Calculated properties

Within r²SCAN+rVV10, tetragonal LiInTe2 [P-4m2] is found to have a unit-cell volume (Z = 1) of 129.7 Å³ and a volume per atom of 32.42 Å³.

K2CaCl4 [C2/m] was studied in DFT-r2SCAN, where its cell volume V (Z = 2) equals 403.3 Å³ and its volume per atom equals 28.81 Å³.

Within DFT-r2SCAN, Y2Os5P2 [P4/mmm] is found to have a cell volume V (Z = 1) of 145.5 Å³ and a volume per atom of 16.17 Å³.

pyrope garnet Mg3Al2Si3O12 was studied in PBEsol, at 300 K with vibrations, on the crystal relaxed again in that, where its unit-cell volume equals 1531 Å³ and its number of atoms in the cell equals 160.

Within DFT-r2SCAN, monoclinic Zn4SiN4 [P2_1/m] is found to have a unit cell volume of 414.0 Å³ and a number of formula units Z of 4.

Within DFT-PBEsol, monoclinic W3GaAl3Ge2 [C2] is found to have a volume of the conventional unit cell (18 atoms) of 267.4 Å³.

rhombohedral BaGdO2 [R-3m] was studied in DFT-PBEsol, where its cell volume V (hexagonal axes) equals 201.6 Å³ and its number of formula units Z equals 3.

Within DFT-PBE, tetragonal KLa2TaO6 [P4mm] is found to have a conventional cell volume (Z = 1) of 156.2 Å³ and a volume per atom of 15.62 Å³.

In2TiO3 [Pnma] was studied in DFT-r2SCAN, where its volume of the unit cell (24 atoms) equals 427.2 Å³.

Within DFT-HSE06, orthorhombic Zn4SSe2Te [Pmm2] is found to have a unit cell volume of 189.2 Å³ and a number of formula units Z of 1.

Within DFT-PBEsol, orthorhombic PbSnZnSe3 [Imm2] is found to have a cell volume V (Z = 2) of 292.8 Å³.

Cs2AuBr5 [I4mm] was studied in r²SCAN+rVV10, where its cell volume (16 atoms) equals 594.2 Å³.

cubic Li2BeSi [F-43m] was studied in DFT-r2SCAN, where its volume of the unit cell equals 187.1 Å³ and its number of formula units Z equals 4.

Within BEEF-vdW, trigonal CsLaTe2O8 [P-3m1] is found to have a unit-cell volume (12 atoms) of 297.2 Å³.

olivine-type LiNiPO4 was studied in RPBE, where its unit cell volume equals 295.1 Å³, its number of formula units Z equals 4 and its volume per atom equals 10.54 Å³.

orthorhombic PSF3 [Pmn2_1] was studied in SevenNet-0+D3(BJ) (machine-learned potential) (remark: doubtful: it relaxed to a cell whose proportions differ from the given one's by over 8%), where its conventional cell volume (Z = 2) equals 176.2 Å³.

B2 IrGa was studied in PET-OMAD-S (machine-learned potential), where its unit-cell volume (Z = 1) equals 27.52 Å³.

orthorhombic NiGe was studied in DFT-r2SCAN, where its cell volume V (Z = 4) equals 106.3 Å³.

Within PET-OMAD-S (machine-learned potential), cubic LiAg7 [Fm-3m] is found to have a cell volume V (32 atoms) of 522.8 Å³ and a volume per atom of 16.34 Å³.

Within r²SCAN+SOC, orthorhombic MoPt2 [Immm] is found to have a unit cell volume of 90.53 Å³ and a number of atoms in the cell of 6.

hexagonal CaIr3Si2 [P6/mmm] was studied in DFT-r2SCAN, where its unit cell volume (6 atoms) equals 97.62 Å³ and its volume per atom equals 16.27 Å³.

monoclinic CoVAsO6 [Cc] was studied in DFT-PBEsol, where its unit cell volume (Z = 4) equals 460.9 Å³.

Within DFT-r2SCAN, Mg3Ga2AlB6 [P3m1] is found to have a volume of the conventional unit cell (12 atoms) of 136.0 Å³.

HfZr2SiO8 [I-42m] was studied in DFT-r2SCAN, where its conventional cell volume equals 256.1 Å³, its number of atoms in the cell equals 24 and its volume per atom equals 10.67 Å³.

hcp Mg [P6_3/mmc] was studied in DFT-PBEsol, where its volume of the unit cell equals 45.06 Å³ and its number of atoms in the cell equals 2.

Within SevenNet-l3i5 (machine-learned potential), ScAlN2 [P3m1] is found to have a conventional cell volume of 50.32 Å³ and a number of formula units Z of 1.

Within DFT-r2SCAN, α-Dy is found to have a unit cell volume of 64.80 Å³ and a number of atoms in the cell of 2.

orthorhombic Zr3Pt3ZnAl2 [Amm2] was studied in DFT-PBEsol, where its volume of the unit cell (Z = 2) equals 311.4 Å³ and its volume per atom equals 17.30 Å³.

K2Zn2PAs [P-6m2] was studied in DFT-PBEsol, where its volume of the conventional unit cell equals 148.8 Å³ and its number of formula units Z equals 1.

Within HSEsol, Cs2AgCuBr6 [Cmmm] is found to have a cell volume of 611.4 Å³, a number of atoms in the cell of 20 and a volume per atom of 30.57 Å³.

MgHf2Ir3 [P4/mmm] was studied in DFT-r2SCAN, where its volume of the conventional unit cell equals 99.92 Å³, its number of formula units Z equals 1 and its volume per atom equals 16.65 Å³.

orthorhombic RhCo2Ni2 [Immm] was studied in DFT-PBEsol, where its unit cell volume (10 atoms) equals 111.5 Å³.